{"compound": "Mg3Ru intermetallic", "space_group": "Pmmn, orthorhombic", "method": "DFT-r2SCAN", "bulk modulus [GPa]": 80}
{"compound": "monolayer Sb2Te3 on RuO2(110)", "method": "r2SCAN+rVV10 with HSE06 band edges", "remark": "the sheet didn't stay whole; this method failed a lab check: a barrier's change between two contacts, against spectra", "Schottky barrier height for electrons [eV]": 0.282, "Schottky barrier height for holes [eV]": 0.452}
{"compound": "SrWON2", "space_group": "P1, triclinic", "system": "strontium-site cerium, 1a site at (0.74, 0.77, 0.75)", "method": "r2SCAN with HSE06 band edges", "remark": "further charges may be stable", "emission linewidth at room temperature for hole capture by the +1 charge state [eV]": 0.36}
{"compound": "PaCu4Si3 (protactinium copper silicide)", "space_group": "P4/mmm, tetragonal", "method": "DFT-r2SCAN", "plasma energy [eV]": 3.84, "Fermi velocity vF (rms) [×10⁵ m/s]": 4.17, "ρ0λ product [×10⁻¹⁶ Ω m²]": 15.2, "ωp,min [eV]": 2.99, "maximum plasma frequency [eV]": 4.19, "product of bulk resistivity and mean free path (ρ0λ) along the optimal axis [×10⁻¹⁶ Ω m²]": 13.1}
{"compound": "P4ON6", "space_group": "Pnnm, orthorhombic", "system": "oxygen-on-nitrogen antisite defect, site multiplicity 8, Wyckoff letter h, frac. coords 0.18 0.88 0.3", "method": "r2SCAN with HSE06 band edges", "transition level ε(-1/+1) measured from the VBM [eV]": 3.38, "transition level ε(-1/+1) measured down from the CBM [eV]": 2.64}
{"compound": "Ca4ZnAl intermetallic", "space_group": "P4/mmm, tetragonal", "method": "DFT-r2SCAN", "reflectivity at 450 nm [%]": 45, "reflectivity at 550 nm [%]": 69, "reflectivity at 633 nm [%]": 71, "reflectivity at 650 nm [%]": 71}
{"compound": "HfTaCo intermetallic", "space_group": "Fmmm, orthorhombic", "method": "DFT-r2SCAN", "DOS(EF) [per eV per atom]": 0.78}
{"compound": "K4Nb2Si8O23", "space_group": "P-1, triclinic", "method": "DFT-r2SCAN", "Si–O nearest-neighbor distance [Å]": 1.58, "Nb–O nearest-neighbor distance [Å]": 1.77, "K–O nearest-neighbor distance [Å]": 2.72}
{"compound": "alpha-hafnium molybdate", "method": "r2SCAN+rVV10", "bulk modulus [GPa]": 35}
{"compound": "IrAu2Sn6", "space_group": "Immm", "method": "DFT-r2SCAN", "formation enthalpy [eV atom⁻¹]": -0.12}
{"compound": "Ba2V3O9 (barium vanadium oxide)", "space_group": "P21, monoclinic", "system": "vanadium-site yttrium (site 1 of 3), sublattice concentration 1/6", "method": "DFT-r2SCAN", "computed maximum bandgap in the neighbourhood of the Fermi energy [eV]": 0.534, "computed E_LUMO − E_HOMO [eV]": 0.534}
{"compound": "C2H9N5O7", "space_group": "P-1, triclinic", "method": "r2SCAN+rVV10", "energy above hull (E_hull) [meV per atom]": 591, "atomization energy per atom [eV atom⁻¹]": 3.79, "crystallographic density Dx [g/cm3]": 1.91}
{"compound": "MnBPO", "space_group": "Pmc21", "method": "DFT-r2SCAN", "average net Bader charge per Mn atom [e]": 1.08, "average net Bader charge per B atom [e]": 1.59, "average net Bader charge per P atom [e]": -1.06, "average net Bader charge per O atom [e]": -1.60}
{"compound": "Ba2Zn3Al5", "space_group": "P-4m2", "method": "DFT-r2SCAN", "DOS(EF) [per eV per atom]": 0.45}
{"compound": "CdCrRh2 intermetallic", "space_group": "P4/mmm, tetragonal", "method": "r2SCAN-L", "atomic volume [Å³/atom]": 14.7}
{"compound": "SrMg2Ga2N4", "space_group": "Cm", "method": "DFT-r2SCAN", "Fröhlich coupling constant α for electrons": 0.935, "polaron binding energy E_pol (electron) [meV]": 53, "polaron-renormalized electron effective mass [m₀]": 0.26}
{"compound": "Sr5Bi2O2 (strontium bismuth oxide)", "space_group": "P4/mmm, tetragonal", "system": "holes", "method": "HSE06 with spin–orbit coupling", "highest power factor normalised by the relaxation time at room temperature [×10¹⁰ W/(m K² s)]": 3.4, "highest power factor normalised by the relaxation time at 600 K [×10¹⁰ W/(m K² s)]": 11, "highest power factor normalised by the relaxation time at 900 K [×10¹⁰ W/(m K² s)]": 19}
{"compound": "rhombohedral NaAsF6", "space_group": "R-3", "method": "DFT-HSE06", "electronic part of the relative permittivity (εel)": 1.82, "refractive index n": 1.35, "optical birefringence": 0.002, "normal-incidence reflectivity from ε∞": 0.022, "electronic polarizability αe [Å³ per formula unit]": 5.55}
{"compound": "Ti6NiIn2 intermetallic", "space_group": "P-62m, hexagonal", "method": "DFT-r2SCAN", "plasma energy [eV]": 1.34, "Fermi velocity vF (rms) [×10⁵ m/s]": 1.44, "ρ0λ product [×10⁻¹⁶ Ω m²]": 43.0, "ωp,min [eV]": 1.10, "maximum plasma frequency [eV]": 1.72, "product of bulk resistivity and mean free path (ρ0λ) along the optimal axis [×10⁻¹⁶ Ω m²]": 29.8}
{"compound": "Ag3PdF6 (silver palladium fluoride)", "space_group": "Fmmm, orthorhombic", "method": "r2SCAN shifted to the HSE06 gap", "na(589 nm)": 1.98, "refractive index at 589 nm for light polarized along b": 3.72, "refractive index along the c axis at 589 nm": 1.89}
{"compound": "GaAl2B2As5", "space_group": "R3m", "method": "DFT-HSE06", "computed minimum vertical band gap [eV]": 1.001}
{"compound": "Cu3NbTe2S2", "space_group": "Cmm2, orthorhombic", "method": "DFT-r2SCAN", "formation enthalpy [eV atom⁻¹]": -0.54}
{"compound": "Rb3ThNp3Se8 (rubidium thorium neptunium selenide)", "space_group": "C2/m, monoclinic", "method": "r2SCAN+rVV10", "energy above hull (E_hull) [meV per atom]": 51, "atomization energy per atom [eV atom⁻¹]": 4.81, "crystallographic density Dx [g/cm3]": 5.85, "SOC-corrected formation energy [eV atom⁻¹]": -1.752}
{"compound": "rock-salt plutonium monobismuthide", "method": "DFT-HSE06", "remark": "not the ground state", "computed bandgap energy [eV]": 0.00}
{"compound": "K3B6O10Br", "space_group": "R3m, rhombohedral", "system": "at T = 300 K", "method": "DFT-r2SCAN", "cubic-to-harmonic force ratio in percent at classical thermal displacements": 12, "100 × τ_4ph⁻¹/τ_total⁻¹ for heat-carrying modes": 20, "percentage of κ_lat carried by phonon coherences": 15}
{"compound": "IrPt4 intermetallic", "space_group": "I4/m, tetragonal", "method": "rVV10", "computed bandgap energy [eV]": 0.00}
{"compound": "V2Rh3Pt3 intermetallic", "space_group": "Pmmm, orthorhombic", "method": "DFT-r2SCAN", "μ0M [T]": 0.11, "spin polarization ratio at the Fermi level [%]": 32}
{"compound": "Zr4SnC2 (zirconium tin carbide)", "space_group": "Cmcm, orthorhombic", "method": "DFT-r2SCAN", "small-sphere absorption in water over the 400–700 nm range [μm²/μm³]": 13, "small-sphere absorption in water over the 700–1350 nm range [μm²/μm³]": 6.8}
{"compound": "ordered BeSe0.5S0.5", "space_group": "P-4m2, tetragonal", "method": "DFT-r2SCAN", "remark": "without LO-TO splitting", "maximum zone-center phonon frequency (no LO-TO splitting) [cm⁻¹]": 634}
{"compound": "IrAsS", "space_group": "Pca21, orthorhombic", "system": "at T = 300 K", "method": "DFT-r2SCAN", "upper cut-off frequency enclosing 50% of the integrated spectral thermal conductivity κ(ω) [cm⁻¹]": 81, "upper cut-off frequency enclosing 90% of the integrated spectral thermal conductivity κ(ω) [cm⁻¹]": 126}
{"compound": "Mn3FeSe6", "space_group": "R3", "method": "DFT-r2SCAN", "total magnetic moment per atom [μ_B/atom]": 0.70}
{"compound": "pre-perovskite PbTiO3", "space_group": "I4/m", "system": "N on O's site, site 8h at 0.03 0.6 0, in the growth that favours it most", "method": "r2SCAN with HSE06 band edges", "formation energy for EF in the middle of the band gap [eV]": 2.67}